r²SCAN with HSE06 band edges predicts that GaNOZn (Pca2_1) has a p-type pinning energy E_pin(p) − E_VBM of 1.91 eV and an n-type doping limit below the CBM of -0.43 eV.